When Cl2Cu3H6NiO6 (R-3m) (T = 300 K) is calculated with r²SCAN+U, the 100 × F_cubic/F_harmonic at classical thermal displacements is 19 and the four-phonon percentage of the total scattering rate of heat-carrying phonons is 12.
We ran DFT (r2SCAN) on NPSr2Zn (P21/m) (T = 600 K) and found that its 100 × F_cubic/F_harmonic at classical thermal displacements is 27, its four-phonon percentage of the total scattering rate of heat-carrying phonons is 12 and its tunnelling contribution as a percentage of thermal conductivity is 9.
When AsFeSe (P21/c) (T = 300 K) is calculated with DFT (r2SCAN), the 100 × F_cubic/F_harmonic at classical thermal displacements is 12, the four-phonon percentage of the total scattering rate of heat-carrying phonons is 3 and the tunnelling contribution as a percentage of thermal conductivity is 1.
When ordered W0.5Mo0.5O2 (Cmmm) (T = 300 K) is calculated with r²SCAN+U, the 100 × F_cubic/F_harmonic at classical thermal displacements is 14, the four-phonon percentage of the total scattering rate of heat-carrying phonons is 4 and the tunnelling contribution as a percentage of thermal conductivity is 1.
When Cs2Li2O4Ti (P-1) (T = 300 K) is calculated with DFT (r2SCAN), the 100 × F_cubic/F_harmonic at classical thermal displacements is 19, the four-phonon percentage of the total scattering rate of heat-carrying phonons is 16 and the tunnelling contribution as a percentage of thermal conductivity is 28.
We ran r²SCAN+rVV10 on BiSb3Te6 (Cm) (T = 300 K) and found that its 100 × F_cubic/F_harmonic at classical thermal displacements is 21, its four-phonon percentage of the total scattering rate of heat-carrying phonons is 7 and its tunnelling contribution as a percentage of thermal conductivity is 14.
We ran r²SCAN+U on Y3Fe2Al3O12 (Ia-3d) (at 600 K) and found that its 100 × F_cubic/F_harmonic at classical thermal displacements is 20, its four-phonon percentage of the total scattering rate of heat-carrying phonons is 6 and its tunnelling contribution as a percentage of thermal conductivity is 32.
We ran r²SCAN+rVV10 on BeIn2Se4 (I-42m) (T = 300 K) and found that its 100 × F_cubic/F_harmonic at classical thermal displacements is 18, its four-phonon percentage of the total scattering rate of heat-carrying phonons is 10 and its tunnelling contribution as a percentage of thermal conductivity is 1.
We ran DFT (r2SCAN) on columbite-type O2Sn (T = 300 K) and found that its 100 × F_cubic/F_harmonic at classical thermal displacements is 13, its four-phonon percentage of the total scattering rate of heat-carrying phonons is 2 and its tunnelling contribution as a percentage of thermal conductivity is 1.
When F2O7Te2V2 (P-1) (T = 300 K) is calculated with r²SCAN+U+rVV10, the 100 × F_cubic/F_harmonic at classical thermal displacements is 15.
When IrO7P2 (P-1) (T = 600 K) is calculated with DFT (r2SCAN), the 100 × F_cubic/F_harmonic at classical thermal displacements is 19, the four-phonon percentage of the total scattering rate of heat-carrying phonons is 31 and the tunnelling contribution as a percentage of thermal conductivity is 14.
We ran r²SCAN+rVV10 on Ga2STe3Zn (P1) (T = 300 K) and found that its 100 × F_cubic/F_harmonic at classical thermal displacements is 19, its four-phonon percentage of the total scattering rate of heat-carrying phonons is 8 and its tunnelling contribution as a percentage of thermal conductivity is 1.
When SrCa3Si2 (Pmc21) (at 300 K) is calculated with DFT (r2SCAN), the 100 × F_cubic/F_harmonic at classical thermal displacements is 17, the four-phonon percentage of the total scattering rate of heat-carrying phonons is 9 and the tunnelling contribution as a percentage of thermal conductivity is 13.
When BiGaO6Ru (P42nm) (T = 300 K) is calculated with DFT (r2SCAN), the 100 × F_cubic/F_harmonic at classical thermal displacements is 13, the four-phonon percentage of the total scattering rate of heat-carrying phonons is 4 and the tunnelling contribution as a percentage of thermal conductivity is 4.
We ran DFT (r2SCAN) on Sr4GaTaO8 (Cmmm) (at 300 K) and found that its 100 × F_cubic/F_harmonic at classical thermal displacements is 15, its four-phonon percentage of the total scattering rate of heat-carrying phonons is 18 and its tunnelling contribution as a percentage of thermal conductivity is 15.
We ran r²SCAN+rVV10 on NiPSe3 (C2/m) (T = 300 K) and found that its 100 × F_cubic/F_harmonic at classical thermal displacements is 16, its four-phonon percentage of the total scattering rate of heat-carrying phonons is 6 and its tunnelling contribution as a percentage of thermal conductivity is 2.
We ran r²SCAN+U on double perovskite Ca2CoO6Te (T = 600 K) and found that its 100 × F_cubic/F_harmonic at classical thermal displacements is 20, its four-phonon percentage of the total scattering rate of heat-carrying phonons is 15 and its tunnelling contribution as a percentage of thermal conductivity is 24.
When CuLaSTe (P21/c) (T = 600 K) is calculated with DFT (r2SCAN), the 100 × F_cubic/F_harmonic at classical thermal displacements is 29, the four-phonon percentage of the total scattering rate of heat-carrying phonons is 15 and the tunnelling contribution as a percentage of thermal conductivity is 20.
When As4Ba3P2Sr3 (P-62m) (T = 600 K) is calculated with r²SCAN+rVV10, the 100 × F_cubic/F_harmonic at classical thermal displacements is 30, the four-phonon percentage of the total scattering rate of heat-carrying phonons is 10 and the tunnelling contribution as a percentage of thermal conductivity is 12.
When BaBrMnO2 (Cmcm) (T = 600 K) is calculated with r²SCAN+U, the 100 × F_cubic/F_harmonic at classical thermal displacements is 25, the four-phonon percentage of the total scattering rate of heat-carrying phonons is 25 and the tunnelling contribution as a percentage of thermal conductivity is 10.
When C2FeN7Sr6 (P21212) (T = 300 K) is calculated with DFT (r2SCAN), the 100 × F_cubic/F_harmonic at classical thermal displacements is 18, the four-phonon percentage of the total scattering rate of heat-carrying phonons is 19 and the tunnelling contribution as a percentage of thermal conductivity is 22.
When La6O12Te (R-3) (T = 300 K) is calculated with DFT (r2SCAN), the 100 × F_cubic/F_harmonic at classical thermal displacements is 15, the four-phonon percentage of the total scattering rate of heat-carrying phonons is 4 and the tunnelling contribution as a percentage of thermal conductivity is 8.
When AsMnO6Pt (C2/c) (T = 300 K) is calculated with r²SCAN+U, the 100 × F_cubic/F_harmonic at classical thermal displacements is 13, the four-phonon percentage of the total scattering rate of heat-carrying phonons is 2 and the tunnelling contribution as a percentage of thermal conductivity is 2.
We ran r²SCAN+rVV10 on Ba6S14Zn6Zr (I4/mcm) (T = 600 K) and found that its 100 × F_cubic/F_harmonic at classical thermal displacements is 28, its four-phonon percentage of the total scattering rate of heat-carrying phonons is 15 and its tunnelling contribution as a percentage of thermal conductivity is 41.